Calculations on a film of Ag (111) on ZnAl2O4 (001) with r²SCAN+rVV10 yield an interfacial distance of 2.57 angstrom.
With r²SCAN+rVV10, we obtain for a film of Rh (111) on Li2CO3 (001) an interfacial distance of 2.47 angstrom.